DFT results

Pr2Rh3Ge(01-12) slab [R-3m]; RPBE; non-dissociative N2 adsorption energy with the RPBE functional: -0.81 eV
Sc3GeSi4 [Amm2], (010) surface; RPBE; non-dissociative N2 adsorption energy with the RPBE functional: -0.29 eV